Calculated properties

We ran r2SCAN on Li2Pt2ZnGe2 (Pmm2) and found that its energy of formation is -0.55 eV/atom.
When SnSi2 (I41/amd) is calculated with PBEsol, the bulk modulus is 81 GPa.
When CaIr2SiP (No. 107) is calculated with a learned potential, quasi-harmonic to first order, on a structure that the potential relaxed and DFT didn't, the mean linear thermal expansion at 300 K by a learned potential is 8.2 10⁻⁶/K, the mean linear thermal expansion from 300 to 1000 K by a learned potential is 8.9 10⁻⁶/K, the mean Grüneisen parameter at 300 K by a learned potential is 1.74, the thermal pressure coefficient at 300 K by a learned potential is 4.01 MPa/K, the thermal expansion along a at 300 K by a learned potential is 6.4 10⁻⁶/K and the thermal expansion along b at 300 K by a learned potential is 6.4 10⁻⁶/K.
When NaCa2Ru2Si2 (No. 139) is calculated with r2SCAN, the shear modulus is 32 GPa and the Young's modulus is 76 GPa.
We ran r2SCAN on ZnRhF7 (No. 74) (remark: the magnetic order is undecided) and found that its largest atomic moment is 0.96 μB, its magnetisation is 0.00 T and its lead of parallel spins over the best other order is -1 meV per magnetic atom.
When the (10-14) surface of NaLiF2 (R-3m) is calculated with r2SCAN, the surface ionization energy is 7.40 eV.
When KFe2P2 (No. 139) is calculated with PBE, the net moment is 0.00 μB/atom.
Measurements on Mg2Si (Fm-3m) find a smallest direct gap of 2.17 eV. When Mg2Si (Fm-3m) is calculated with GW (G0W0 from PBE), the calculated smallest direct gap is 2.460 eV.
We ran r2SCAN+U on KVTcO5 (No. 11) and found that its volume is 14.2 Å³/atom.
We ran PBEsol on Ca2PI (R-3m) (-2.4% biaxial strain in the (11-20) plane, other dimensions held) and found that its hole mass (harmonic mean over directions) is 0.619 m_e, its energy relative to the unstrained cell is 9.879 meV/atom and its mean in-plane stress, positive in tension is -2.355 GPa.
We ran SevenNet-l3i5 (machine-learned potential) on CGeSi4 (No. 44) (remark: doubtful: it relaxed to a cell whose proportions differ from the given one's by over 8%) and found that its volume is 17.2 Å³/atom.
We ran r2SCAN+rVV10 on TlBiO2 (C2/c) and found that its energy of formation is -1.08 eV/atom.